Computed values

compound, symmetry, method, formation energy from the elements [eV atom⁻¹]
CaPu2B10O19, C2, r²SCAN+U, -2.95
Mg6GaSi, #38, DFT (r2SCAN), -0.04
NaPtGe, #62, DFT (r2SCAN), -0.52
Ti3C2, #12, DFT (r2SCAN), -0.90